We ran PET-MAD-S 1.6 (machine-learned potential) on ScGaN2 (P3m1) and found that its unit cell volume is 51.49 Å³ and its number of formula units Z is 1.
When Sr3In2Ge (No. 63) is calculated with r2SCAN, the unit cell volume (24 atoms) is 808.6 Å³ and the volume per atom is 33.69 Å³.
When Zr3TiC2Sn2 (No. 156) is calculated with HSE06, the unit cell volume (8 atoms) is 136.4 Å³.
We ran r2SCAN on YGaO3 (No. 12) and found that its unit cell volume (Z = 4) is 250.0 Å³.
When GaAlAsBi (R3m) is calculated with PET-OMAD-S (machine-learned potential), the unit cell volume (hexagonal axes, 12 atoms) is 326.6 Å³ and the volume per atom is 27.22 Å³.
We ran r2SCAN on UOsGa5 (No. 123) and found that its unit cell volume (Z = 1) is 127.4 Å³.
We ran r2SCAN on Li8S3O (No. 221) and found that its unit cell volume is 160.5 Å³ and its number of atoms in the cell is 12.
We ran PBE on bcc Fe (Im-3m) and found that its unit cell volume is 22.97 Å³ and its number of atoms in the cell is 2.
When SrCa3Cu (No. 221) is calculated with PBEsol, the unit cell volume (5 atoms) is 183.8 Å³ and the volume per atom is 36.75 Å³.
When UIr3Si2 (P6/mmm) is calculated with PBE, the unit cell volume is 98.52 Å³, the number of formula units Z is 1 and the volume per atom is 16.42 Å³.
When Zn4SSe3 (No. 156) is calculated with Stillinger-Weber (force field), the unit cell volume is 176.6 Å³ and the number of formula units Z is 1.
We ran HSE06+D3 on YGaSe3 (No. 36) and found that its unit cell volume (20 atoms) is 524.8 Å³ and its volume per atom is 26.24 Å³.
When chalcopyrite CuInTe2 is calculated with HSE06, the unit cell volume (Z = 4) is 489.3 Å³ and the volume per atom is 30.58 Å³.
We ran r2SCAN on Cd4Ni3Co2Se9 (No. 5) and found that its unit cell volume is 862.2 Å³ and its number of atoms in the cell is 36.
We ran PET-OMAD-S (machine-learned potential) on CsPdC2N2Br (No. 139) (remark: doubtful: it relaxed to a cell whose proportions differ from the given one's by over 8%) and found that its unit cell volume is 686.1 Å³, its number of formula units Z is 4 and its volume per atom is 24.50 Å³.
When Tl2Ni3Fe3Te6 (No. 1) is calculated with r2SCAN, the unit cell volume (14 atoms) is 336.0 Å³.
We ran r2SCAN on SnZn3O4 (No. 8) and found that its unit cell volume (32 atoms) is 424.6 Å³.
When Sc3SiC (No. 127) is calculated with r2SCAN, the unit cell volume is 172.6 Å³ and the number of formula units Z is 2.
When Pb3HfSiS7 (P-1) is calculated with r2SCAN+rVV10, the unit cell volume (24 atoms) is 621.4 Å³ and the volume per atom is 25.89 Å³.
We ran r2SCAN on Rh2CuZn3 (No. 65) and found that its unit cell volume is 156.8 Å³ and its number of atoms in the cell is 12.
We ran PET-OMat-S (machine-learned potential) on InPd4BiSb2 (Cc) and found that its unit cell volume is 686.5 Å³, its number of formula units Z is 4 and its volume per atom is 21.45 Å³.
When Fe2VAl (No. 164) is calculated with r2SCAN, the unit cell volume (24 atoms) is 272.4 Å³.
We ran PBE+U on Fe5BiO8 (R-3m) and found that its unit cell volume (hexagonal axes, Z = 3) is 514.1 Å³.
We ran r2SCAN+rVV10 on Cs2Co3Ga13 (Pmma) and found that its unit cell volume (Z = 2) is 690.8 Å³.
We ran r2SCAN+D3(BJ) on Y3C2 (No. 166) and found that its unit cell volume (hexagonal axes) is 316.6 Å³ and its number of atoms in the cell is 15.
When Yb2Ru3RhSi4 (No. 115) is calculated with r2SCAN, the unit cell volume (10 atoms) is 164.6 Å³.
When rock-salt HfN (No. 225) is calculated with MS2, the unit cell volume is 90.86 Å³ and the number of formula units Z is 4.
When PbTiO2S (No. 123) is calculated with PBEsol, the unit cell volume (5 atoms) is 75.58 Å³ and the volume per atom is 15.12 Å³.
When Y5Sc3As8 (R-3m) is calculated with PET-OMAD-S (machine-learned potential), the unit cell volume (hexagonal axes) is 1069 Å³ and the number of atoms in the cell is 48.
We ran PET-OMAD-S (machine-learned potential) on In3Ga2N5 (No. 160) and found that its unit cell volume (hexagonal axes) is 415.7 Å³ and its number of formula units Z is 3.
We ran HSE06 on CaZn (No. 63) and found that its unit cell volume (Z = 4) is 217.3 Å³.
When Ni2FeGaN (No. 123) is calculated with r2SCAN, the unit cell volume is 53.38 Å³, the number of formula units Z is 1 and the volume per atom is 10.68 Å³.